Simulation summary

crystal & space group & case & functional & thermopower at 900 K for a doping level of 1e+18 cm⁻³ [uV/K] & thermopower at 900 K for a doping level of 1e+19 cm⁻³ [uV/K] & thermopower at 900 K for a doping level of 1e+20 cm⁻³ [uV/K] & thermopower at 900 K for a doping level of 1e+21 cm⁻³ [uV/K] \\
\hline
Ca₅SnTe₆ & C2/m & n-type conduction & r2SCAN with spin–orbit coupling & -634 & -436 & -242 & -77 \\
Ga₂MoO₆ & P4₂/mnm & p-type conduction & HSE06 with spin–orbit coupling & 710 & 512 & 316 & 144 \\